Computed values

Q: What does PBEsol+DMFT give for MgYScNi₂ (I-4m2, #119) (on the lattice of MgYScPt2)?
A: The electronic heat capacity coefficient γ is 12.035 mJ/(mol K²).

Task: estimate the r2SCAN+rVV10 result for BaP3 (P21/c).
Answer: isochoric heat capacity (50 K) 28.8 J/(mol K), isochoric heat capacity (100 K) 54.0 J/(mol K), isochoric heat capacity (200 K) 78.4 J/(mol K), isochoric heat capacity (298 K) 88.4 J/(mol K), isochoric heat capacity (600 K) 96.4 J/(mol K) and isochoric heat capacity (1000 K) 98.4 J/(mol K)

Task: estimate the r2SCAN meta-GGA result for LaHgGe (C2/m, #12).
Answer: energy above hull 0.0 meV/atom, cohesive energy 3.47 eV/atom, states at Fermi level 0.47 per eV per atom, unenhanced Sommerfeld coefficient 3.33 mJ/(mol K²), density 8.79 g/cm³ and formation energy with spin-orbit coupling -0.740 eV/atom

Task: estimate the PBEsol+DMFT at 600 K with a fixed double counting result for Ca₅Ni₃ (C2/m, #12) (double counting: fixed, bands: pbesol, kelvin: 600).
Answer: magnetic ions' share of the states at the poorer edge of the gap by DMFT, taken as 0 if there is no gap or a wide band sets it 0.00 % and electronic heat capacity coefficient by DMFT 11.36 mJ/(mol K²)

Q: What does r2SCAN meta-GGA give for RhAs₄ (P2₁/c, #14)?
A: The energy above hull is 108 meV/atom, the cohesive energy is 3.67 eV/atom, the states at Fermi level is 0.19 per eV per atom, the unenhanced Sommerfeld coefficient is 2.25 mJ/(mol K²) and the density is 7.01 g/cm³.

Task: estimate the r2SCAN meta-GGA result for ScMgPt₆ (P4/mmm, #123).
Answer: energy above hull 0.0 meV/atom, cohesive energy 5.85 eV/atom, states at Fermi level 0.82 per eV per atom, unenhanced Sommerfeld coefficient 15.52 mJ/(mol K²), density 16.67 g/cm³ and formation energy with spin-orbit coupling -0.846 eV/atom

Task: estimate the r2SCAN meta-GGA result for Y₃Cu₃Ga (C2/m, #12).
Answer: energy above hull 45 meV/atom, cohesive energy 4.19 eV/atom, states at Fermi level 0.74 per eV per atom, unenhanced Sommerfeld coefficient 12.11 mJ/(mol K²) and density 6.05 g/cm³

Task: estimate the r2SCAN meta-GGA result for Hf₃GeO₈ (P-43m, #215).
Answer: vibrational entropy (50 K) 12 J/(mol K), vibrational entropy (100 K) 50 J/(mol K), vibrational entropy (200 K) 137 J/(mol K), vibrational entropy (298 K) 215 J/(mol K), vibrational entropy (600 K) 390 J/(mol K) and vibrational entropy (1000 K) 534 J/(mol K)

Task: estimate the r2SCAN+U result for Mn₂CrO₆ (P-31m, #162).
Answer: energy above hull 63 meV/atom, states at Fermi level 0.25 per eV per atom, unenhanced Sommerfeld coefficient 5.31 mJ/(mol K²) and density 5.15 g/cm³

Q: What does PET-MAD, harmonic, on a structure that the potential relaxed and DFT didn't give for Y₂ZrGeTe₆ (Fdd2, #43)?
A: The ratio of the lowest phonon gap's upper edge to its lower (1 if there is no gap) by a learned potential is 1.08, the zero-point energy by a learned potential is 19.2 meV per atom and the vibrational entropy at 298 K by a learned potential is 456 J/(mol K).

Q: What does r2SCAN meta-GGA give for V₂Pt₉In (P4/mmm, #123)?
A: The energy above hull is 2 meV/atom, the cohesive energy is 5.75 eV/atom, the states at Fermi level is 0.58 per eV per atom, the unenhanced Sommerfeld coefficient is 16.3 mJ/(mol K²), the density is 17.9 g/cm³ and the formation energy with spin-orbit coupling is -0.490 eV/atom.

Task: estimate the r2SCAN+rVV10 result for Pa₂H₂SeS₂ (R-3m, #166).
Answer: energy above hull 54 meV/atom, cohesive energy 5.25 eV/atom, states at Fermi level 0.59 per eV per atom, unenhanced Sommerfeld coefficient 9.80 mJ/(mol K²), density 7.57 g/cm³ and formation energy with spin-orbit coupling -1.365 eV/atom

Q: What does PBEsol+DMFT give for TaTiW4 (C2/m) (-1.6% uniaxial strain along [010])?
A: The electronic heat capacity coefficient γ is 9.312 mJ/(mol K²).

Task: estimate the PBEsol+DMFT result for Sc₃NiZn₂ (P-3m1, #164) (at 12 GPa).
Answer: electronic heat capacity coefficient γ 9.186 mJ/(mol K²)

Task: estimate the r2SCAN meta-GGA result for Ti₂Mn₄Ga₃ (C2/m, #12).
Answer: energy above hull 47 meV/atom, cohesive energy 3.70 eV/atom, states at Fermi level 0.24 per eV per atom, unenhanced Sommerfeld coefficient 5.04 mJ/(mol K²) and density 6.48 g/cm³

Task: estimate the r2SCAN+rVV10 result for Hf₃SbS₈ (R-3m, #166).
Answer: energy above hull 49 meV/atom, cohesive energy 5.33 eV/atom, states at Fermi level 0.14 per eV per atom, unenhanced Sommerfeld coefficient 4.1 mJ/(mol K²), density 5.44 g/cm³ and formation energy with spin-orbit coupling -1.374 eV/atom

Task: estimate the r2SCAN meta-GGA result for MnCoB2 (Pmc21).
Answer: energy above hull 63 meV/atom, cohesive energy 5.40 eV/atom, states at Fermi level 0.39 per eV per atom, unenhanced Sommerfeld coefficient 3.72 mJ/(mol K²) and density 7.01 g/cm³

Task: estimate the PBEsol+DMFT result for MgScTi (P4/nmm, #129) (on the lattice of MgScZr).
Answer: electronic heat capacity coefficient γ 11.127 mJ/(mol K²)

Task: estimate the r2SCAN meta-GGA result for BaMgPd₂ (Pmmn, #59).
Answer: energy above hull 72 meV/atom, cohesive energy 3.57 eV/atom, states at Fermi level 0.39 per eV per atom, unenhanced Sommerfeld coefficient 3.72 mJ/(mol K²) and density 6.16 g/cm³

Task: estimate the r2SCAN meta-GGA result for Y3Ni2Al6 (Im-3m).
Answer: energy above hull 103 meV/atom, cohesive energy 4.48 eV/atom, states at Fermi level 0.28 per eV per atom, unenhanced Sommerfeld coefficient 7.2 mJ/(mol K²) and density 4.53 g/cm³

Q: What does r2SCAN, harmonic give for ZnAl₄ON₄ (R3m, #160)?
A: The ratio of the lowest phonon gap's upper edge to its lower (1 if there is no gap) by r2SCAN is 1.07, the zero-point energy by r2SCAN is 91.2 meV per atom and the vibrational entropy at 298 K by r2SCAN is 122 J/(mol K).

Task: estimate the DFT (PBEsol) result for CaMg₅Bi₄ (P-3m1, #164).
Answer: lowest optical phonon at the zone centre (negative if imaginary) 32.75 cm⁻¹, mean linear thermal expansion coefficient at 300 K 16.73 10⁻⁶/K, mean Grüneisen parameter at 300 K 1.414, heat capacity at constant pressure at 300 K 243.9 J/(mol K) and entropy at 298.15 K 417.0 J/(mol K)

Task: estimate the r2SCAN+U result for LaCr(PO₄)₂ (P-3, #147).
Answer: vibrational entropy (50 K) 16 J/(mol K), vibrational entropy (100 K) 53 J/(mol K), vibrational entropy (200 K) 132 J/(mol K), vibrational entropy (298 K) 202 J/(mol K), vibrational entropy (600 K) 362 J/(mol K) and vibrational entropy (1000 K) 502 J/(mol K)

Q: What does r2SCAN meta-GGA give for LaZn₂Al₃ (P6/mmm, #191)?
A: The energy above hull is 58 meV/atom, the cohesive energy is 3.31 eV/atom, the states at Fermi level is 0.49 per eV per atom, the unenhanced Sommerfeld coefficient is 6.90 mJ/(mol K²) and the density is 5.10 g/cm³.

Q: What does r2SCAN meta-GGA give for CaMg8Cu4 (I4/mmm)?
A: The energy above hull is 44 meV/atom, the cohesive energy is 2.48 eV/atom, the states at Fermi level is 0.41 per eV per atom, the unenhanced Sommerfeld coefficient is 12.7 mJ/(mol K²) and the density is 3.33 g/cm³.

Q: What does r2SCAN meta-GGA give for La₂Au₂Zn (P4/mbm, #127)?
A: The energy above hull is 84 meV/atom, the cohesive energy is 3.95 eV/atom, the states at Fermi level is 0.81 per eV per atom, the unenhanced Sommerfeld coefficient is 9.55 mJ/(mol K²), the density is 9.47 g/cm³ and the formation energy with spin-orbit coupling is -0.732 eV/atom.

Task: estimate the r2SCAN+rVV10 result for YMgTe₂ (Amm2, #38).
Answer: energy above hull 66 meV/atom, cohesive energy 4.05 eV/atom, states at Fermi level 0.15 per eV per atom, unenhanced Sommerfeld coefficient 1.36 mJ/(mol K²), density 5.35 g/cm³ and formation energy with spin-orbit coupling -1.252 eV/atom

Task: estimate the r2SCAN meta-GGA result for Ca2Co7 (R-3m).
Answer: energy above hull 104 meV/atom, cohesive energy 4.04 eV/atom, states at Fermi level 0.50 per eV per atom, unenhanced Sommerfeld coefficient 10.71 mJ/(mol K²) and density 6.23 g/cm³

Q: What does DFT (PBEsol) give for B1 BaO?
A: The mean Grüneisen parameter at 300 K is 1.875, the heat capacity at constant pressure at 300 K is 48.32 J/(mol K) and the entropy at 298.15 K is 73.70 J/(mol K).
When it is measured, the Grüneisen parameter is 1.56, the heat capacity is 11.34 cal/(mol K) (298 K) and the standard entropy is 72 J/(mol K) (298.15 K).

Task: estimate the r2SCAN meta-GGA result for Cu2MgSe2 (R-3m).
Answer: isochoric heat capacity (50 K) 47.0 J/(mol K), isochoric heat capacity (100 K) 88.0 J/(mol K), isochoric heat capacity (200 K) 113.0 J/(mol K), isochoric heat capacity (298 K) 119.0 J/(mol K), isochoric heat capacity (600 K) 123.5 J/(mol K) and isochoric heat capacity (1000 K) 124.0 J/(mol K)

Q: What does r2SCAN meta-GGA give for V₃Mn (Pm-3n, #223)?
A: The energy above hull is 56 meV/atom, the cohesive energy is 4.37 eV/atom, the unenhanced Sommerfeld coefficient is 9.88 mJ/(mol K²) and the density is 6.61 g/cm³.

Task: estimate the r2SCAN meta-GGA result for YIrIn2 (Cmcm).
Answer: energy above hull 0.0 meV/atom, cohesive energy 4.68 eV/atom, states at Fermi level 0.56 per eV per atom, unenhanced Sommerfeld coefficient 5.28 mJ/(mol K²), density 9.71 g/cm³ and formation energy with spin-orbit coupling -0.669 eV/atom